DFT results

| crystal | space group | functional | unit-cell volume (20 atoms) [Å³] | volume per atom [Å³] |
|---|---|---|---|---|
| Al₂As₂In₃Sb₃ | Cm | PET-OMAD-S (machine-learned potential) | 591.8 | 29.59 |